compound, space group, method, magnitude of the valence-band spin splitting [meV], CB spin splitting [meV], conduction-band spin-splitting coefficient α [eV Å]
Cl₆Li₂PbSr, "R3, no. 146", r2SCAN + spin-orbit coupling, 26, 65, 0.37